Calculated properties

r2SCAN with HSE06 band edges predicts that F on O's site in witherite (BaCO3) (space group Pnma) (site 8d at 0.08 0.04 0.82, in the growth that favours it most) has a defect formation energy E^f for a mid-gap Fermi level of 2.08 eV.
DFT-PBEsol gives Al$_3$BiSb$_2$O$_6$ (space group C2/m) an average distance between Bi and its 2 nearest neighbours of 2.381 Å and an average distance between Sb and its 2 nearest neighbours of 2.336 Å.
r2SCAN+rVV10 gives a BiTe$_2$Br$_4$(010) slab (space group P$\bar{1}$) (Br termination above BiBr, from the bulk band edges) a valence band maximum below the vacuum level of 6.76 eV.
DFT (r2SCAN) gives Ag$_3$VO$_4$ (space group Pmn2$_1$) an electron effective mass m* of 1.10 m0.
r2SCAN shifted to the HSE06 gap predicts that Ca$_2$InTaO$_6$ (space group P2$_1$/c) has a refractive index n for 589 nm light polarised at 13° to the c axis of 2.00, a refractive index at 589 nm in a direction 21° from the a axis of 2.02 and a n (E ∥ b, λ = 589 nm) of 2.02.
DFT (r2SCAN) gives NaAlP2O7 (space group P21/c) an average volume of sodium atoms by Bader partitioning of 8.6 Å^3, an average volume of aluminum atoms by Bader partitioning of 3.2 Å^3, an average volume of phosphorus atoms by Bader partitioning of 2.7 Å^3 and an average volume of oxygen atoms by Bader partitioning of 14.7 Å^3.
DFT-PBEsol gives ordered Mg$_{0.75}$Zn$_{0.25}$Ga (space group Immm) a theoretical VBM–CBM gap of 0.00 eV.
DFT (r2SCAN) gives a C15 LaAl$_2$(100) slab (2 Al termination above La) a work function of 3.75 eV.
DFT (r2SCAN) gives BaMg2Pt2 (space group I4/mmm) a ρλ product along the least favorable axis of 24.1 ×10⁻¹⁶ Ω m².
r2SCAN+rVV10 gives LaAs3S6 (space group P21/m) a band gap pressure coefficient of 56.2 meV/GPa, a theoretical bandgap volume deformation potential α$_V$ of -1.31 eV, a theoretical V(∂E$_g$^dir/∂V) of -1.92 eV and a bulk modulus B of 23.4 GPa.
DFT (r2SCAN) gives Zr$_2$TaC$_3$ (space group Pnma) a theoretical SOC-corrected band gap of 0.00 eV.
DFT (r2SCAN) gives Ba2MnTe3 (space group Cmcm) a mean-field ordering temperature of 116 K, a Weiss temperature θ$_W$ of -136 K, a total magnon bandwidth W$_{mag}$ of 13 meV, a maximum magnon propagation speed of 9.2 km/s and a min. magnon speed of 0.42 km/s.
r2SCAN+rVV10 with HSE06 band edges predicts that Fd$\bar{3}$m MgAl$_2$O$_4$(110) grown on Pm$\bar{3}$m SrTiO$_3$(110) has a VBO (film − the substrate) of -0.439 eV and a CBO (film − the substrate) of 3.50 eV.
DFT (r2SCAN) gives La$_2$VAgN (space group P4/mmm) a magnitude of e²qQ/h at the V site of 20.1 MHz, a highest-frequency V NQR line of 4.30 MHz, an electric field gradient V$_{zz}$ at Ag of 4.46 ×10²¹ V/m², a (V$_{xx}$ − V$_{yy}$)/V$_{zz}$ at the Ag site of 0.00, an electric field gradient V$_{zz}$ at N of -3.77 ×10²¹ V/m² and a (V$_{xx}$ − V$_{yy}$)/V$_{zz}$ at the N site of 0.00.
DFT (r2SCAN) gives Ba$_3$RhIn$_3$ (space group C2/m) an electronic DOS at the Fermi energy of 0.58 per eV per atom.
DFT (r2SCAN) gives Y2PtSe (space group Cmcm) a plasma frequency ω$_p$ of 3.15 eV, an rms electron group velocity at E$_F$ of 3.75 ×10⁵ m/s, a ρλ of 21.3 ×10⁻¹⁶ Ω m², a lowest Drude plasma frequency of 1.78 eV, a plasma frequency along the direction where it is highest of 3.84 eV and an electrical resistivity times electron mean free path (ρ·λ) for transport along the best axis of 16.6 ×10⁻¹⁶ Ω m².
r2SCAN+rVV10 predicts that Ga$_{0.12}$Ge$_{0.25}$Se$_{0.63}$ glass (remark: a learned potential made the glass; this method failed its lab check; its conductivities tend to be low) has a κ$_{AF}$ at 100 K of 0.159 W/mK, a κ$_{AF}$ at 150 K of 0.173 W/mK, a κ$_{AF}$ at 200 K of 0.179 W/mK, a κ$_{AF}$ at 250 K of 0.182 W/mK, a κ$_{AF}$ at 400 K of 0.186 W/mK and a κ$_{AF}$ at 500 K of 0.187 W/mK.
r2SCAN with HSE06 band edges predicts that interstitial O in K2CdO2 (space group Pbcn) has a number of unpaired electrons (q = 0) of 0.00, a number of unpaired electrons (q = -1) of 1 and a number of unpaired electrons (q = -2) of 0.00.
r2SCAN+rVV10 gives In6Se7 (space group P21/m) an electronic DOS at the Fermi energy of 0.004 per eV per atom.
DFT (r2SCAN) predicts that Hf$_3$Zr$_2$TaN$_6$ (space group P3m1) has a theoretical VBM–CBM gap of 0.00 eV.
r2SCAN+rVV10 predicts that Zn(AsF$_6$)$_2$ (space group P$\bar{1}$) (300 K) has a median mean free path (MFP) of heat-conducting phonons of 10 nm, a median velocity of the phonons responsible for heat conduction of 1.9 km/s and a median phonon lifetime (heat-carrying modes) of 4.8 ps.
DFT (r2SCAN) gives BaAu2InGe (space group P4/nmm) an electronic DOS at the Fermi energy of 0.44 per eV per atom.
DFT (r2SCAN) gives AgV$_4$Se$_8$ (space group C2/m) a V/N of 21.5 A^3/atom.
DFT (r2SCAN) gives Ca$_3$Cu$_2$Zn$_2$Si$_4$ (space group Immm) an unscreened plasma energy of the conduction electrons of 4.11 eV, a minimum Drude plasma frequency over polarization directions of 3.19 eV, a first (lowest) plasmon energy of 14.33 eV, a solar-weighted absorptance of an optically thick sample of 49 %, a visible light transmittance of a 10 nm film of 43 % and a spectral extent of optical hyperbolicity of 0.00 eV.
vdW-DF2 gives neutral interstitial Se (Se$_{i}$) in Ti$_2$Sn$_2$SSe$_7$ (space group P3m1) (36-atom supercell) (remark: doubtful: the cells may differ in a second way, such as a distortion that only some of them made, so their differences needn't come from the stated change) a theoretical gap between the highest occupied and lowest unoccupied levels of 0.000 eV.
hybrid DFT (HSE06) gives Mg3NiRh2Sn3 (space group P-62m) a theoretical VBM–CBM gap of 0.00 eV.
r2SCAN+U+rVV10 shifted to the HSE06 gap predicts that Tl4VBr7 (space group C2/m) has a theoretical absorption onset relative to the band gap of 0.23 eV, a direct absorption edge (α = 10 μm⁻¹) of 4.04 eV, an α$_{dir}$(589 nm) of 0.93 per μm and an ideal solar cell efficiency for a 0.5 μm thick absorber with direct absorption only of 21.8 %.
r2SCAN+rVV10 predicts that P4/mmm MnAl(001)/I$\bar{4}$2m Cu$_2$HgGeS$_4$(001) has a shortest distance across the interface of 2.28 Å.
DFT (r2SCAN) gives Cr3Al8 (space group C2/m) a magnetic moment of 0.00 μ_B/atom.
DFT (r2SCAN) predicts that FrBe$_2$BO$_3$F$_2$ (space group R32) (biaxially strained by +1% in the (0001) plane) has a wavenumber of the lowest-lying optical phonon at the Brillouin zone centre (negative if imaginary) of 64.86 cm⁻¹, a one-third of the trace of the high-frequency dielectric tensor of 2.310, a zero-frequency electronic refractive index (directional average) of 1.520 and a birefringence (n$_e$ − n$_o$) of -0.058.
DFT-PBEsol predicts that a BaCrO$_4$(001) slab (space group Cmcm) (t$_{film}$ = 7.9 Å) has a conduction band minimum below the vacuum level of 4.25 eV.
BEEF-vdW gives Ag on the Hf site (Ag$_{Hf}$) in 1T-HfTe$_2$ (space group P$\bar{3}$m1) (1 of 9 replaced) an energy of substitution of 3.18 eV.